{"formula": "Zr2WC2", "sg": "R3m, No. 160", "xc": "HSE06 hybrid DFT", "formation energy [eV atom⁻¹]": -0.64}
{"formula": "PrCoO3", "sg": "Cmcm, No. 63", "xc": "r2SCAN+U", "formation energy [eV atom⁻¹]": -2.44}
{"formula": "rutile TiO2", "sg": "P42/mnm", "xc": "DFT-LDA", "formation energy [eV atom⁻¹]": -3.38, "measured": "formation enthalpy = -3.15 eV/atom (rutile, 298 K)"}
{"formula": "Al2PSb", "sg": "P3m1", "xc": "AM05", "remark": "doubtful: it includes the strain energy of another functional's geometry", "formation energy [eV atom⁻¹]": -0.24}
{"formula": "BaZrP2O8", "sg": "P-3m1", "xc": "SevenNet-0 (machine-learned potential)", "formation energy [eV atom⁻¹]": -2.87}
{"formula": "MgCd2Zn3Te6", "sg": "P3m1", "xc": "r2SCAN meta-GGA", "formation energy [eV atom⁻¹]": -0.63}
{"formula": "CaAu3InAl", "sg": "C2/c, No. 15", "xc": "r2SCAN meta-GGA", "formation energy [eV atom⁻¹]": -0.52}
{"formula": "CaAuGa5", "sg": "P4/mmm, No. 123", "xc": "r2SCAN meta-GGA", "formation energy [eV atom⁻¹]": -0.26}
{"formula": "U3Ni4Si4", "sg": "Immm, No. 71", "xc": "r2SCAN meta-GGA", "formation energy [eV atom⁻¹]": -0.60}
{"formula": "Ba3Pt4Zn7", "sg": "C2/m, No. 12", "xc": "r2SCAN meta-GGA", "formation energy [eV atom⁻¹]": -0.58}
{"formula": "LaAu2Zn", "sg": "Pnma, No. 62", "xc": "r2SCAN meta-GGA", "formation energy [eV atom⁻¹]": -0.71}
{"formula": "Ba3CrN4", "sg": "Pbca, No. 61", "xc": "r2SCAN meta-GGA", "formation energy [eV atom⁻¹]": -1.03}
{"formula": "Mn14VCo", "sg": "P4/mmm", "xc": "GGA-PBEsol", "formation energy [eV atom⁻¹]": 0.01}
{"formula": "In8P3Sb5", "sg": "C222", "xc": "HSE06 hybrid DFT", "remark": "doubtful: it includes the strain energy of another functional's geometry", "formation energy [eV atom⁻¹]": 0.09}
{"formula": "IrWSe5", "sg": "P-1", "xc": "r2SCAN+rVV10", "formation energy [eV atom⁻¹]": -0.40}
{"formula": "BaCuPTe4", "sg": "I-4, No. 82", "xc": "PBEsol+D3(BJ)", "remark": "doubtful: it relaxed to a cell whose proportions differ from the given one's by over 8%", "formation energy [eV atom⁻¹]": -0.29}